Calculated properties

compound & symmetry & method & result \\
\hline
monoclinic Ba$_2$BiTaO$_6$ & - & rev-vdW-DF2 & cell volume V 322.6 Å³; number of formula units Z 2; volume per atom 16.13 Å³ \\
Hf$_3$Mn$_2$Ag & P4/mmm & r²SCAN & cell volume V (Z = 1) 101.9 Å³; volume per atom 16.99 Å³ \\
Ba$_6$IrO & P$\bar{3}$1m & r2SCAN+rVV10 & cell volume V 377.2 Å³; number of atoms in the cell 8 \\
TaWFeB$_2$ & Cmmm & r²SCAN & cell volume V (20 atoms) 216.8 Å³ \\
TiWRuIr & P4mm & r²SCAN & cell volume V (Z = 1) 60.19 Å³ \\
Cd$_3$STe$_2$ & Imm2 & Stillinger-Weber (force field) & cell volume V 367.9 Å³; number of atoms in the cell 12 \\
Zn$_4$CBr$_4$ & I4/mmm & GGA-PBE & cell volume V (18 atoms) 338.1 Å³; volume per atom 18.78 Å³ \\
Bi$_2$PbSnO$_6$ & R$\bar{3}$ & rSCAN & cell volume V (hexagonal axes) 488.7 Å³; number of atoms in the cell 30; volume per atom 16.29 Å³ \\
Na$_2$BrI & R$\bar{3}$m & SevenNet-l3i5 (machine-learned potential) & cell volume V (hexagonal axes, 12 atoms) 374.7 Å³ \\
La$_2$Ga$_3$AlN$_6$ & P1 & GGA-PBEsol & cell volume V (12 atoms) 163.9 Å³ \\
Li$_2$Ca$_2$MgO$_4$ & R$\bar{3}$m & r²SCAN & cell volume V (hexagonal axes) 295.1 Å³; number of formula units Z 3 \\
antifluorite K$_2$S & - & GGA-PBEsol & cell volume V (12 atoms) 395.9 Å³ \\
NiS2O6F2 & P-3 & r2SCAN+U+rVV10 & cell volume V (Z = 1) 138.4 Å³; volume per atom 12.58 Å³ \\
PbSb2O6-type CaSb$_2$O$_6$ & P$\bar{3}$1m & r2SCANh & cell volume V 119.4 Å³; number of atoms in the cell 9; volume per atom 13.27 Å³ \\
NbWCr$_2$ & Fm$\bar{3}$m & mBEEF & cell volume V (Z = 4) 220.1 Å³ \\
TlAt5 & Cm & r2SCAN+rVV10 & cell volume V 570.4 Å³; number of atoms in the cell 12; volume per atom 47.53 Å³ \\